orthorhombic PdCuAuGa (Pmmm) | r2SCAN meta-GGA | mean Bader basin volume (Pd): 16.2 Å³ | mean Bader basin volume (Cu): 11.3 Å³ | mean Bader basin volume (Au): 18.6 Å³ | mean Bader basin volume (Ga): 12.1 Å³
VTe2 (P-3m1), +1.2% shear strain between [1-100] and [0001] | DFT-LDA (remark: doubtful) | lowest optical phonon at the zone centre (negative if imaginary): 110.3 cm⁻¹
Bi2Si3O9 (P63/m) | r2SCAN meta-GGA | hole mass (in the ab plane): 2.5 m_e | hole mass (along c): 1.5 m_e
B8 AlP | r2SCAN meta-GGA | elastic constant (C11): 203 GPa | elastic constant (C12): 77.9 GPa | elastic constant (C13): 54.4 GPa | elastic constant (C33): 245 GPa | elastic constant (C44): 40.2 GPa
monoclinic Ag₂V₂O₇ (C2/m) | r2SCAN meta-GGA | bulk modulus: 48 GPa
novgorodovaite (Ca₂(C₂O₄)Cl₂·2H₂O), N substitutional on O (N_O), crystallographic position 8j, x/a = 0.11, y/b = 0.32, z/c = 0.99 | r2SCAN with HSE06 band edges | emission width at 300 K (hole capture at charge -1): 0.75 eV
spinel CdIn₂O₄ (Fd-3m), uniaxial strain ε = -1% along [001] | HSE06 hybrid DFT | lowest optical phonon at the zone centre (negative if imaginary): 88.12 cm⁻¹
cubic Ba₂InIrO₆ (Fm-3m) | r2SCAN meta-GGA | formation energy: -2.06 eV per atom